DFT results

We ran HSE06+D3 on LaH2Br [C2/m] and found that its unit cell volume is 299.4 Å³ and its number of atoms in the cell is 16.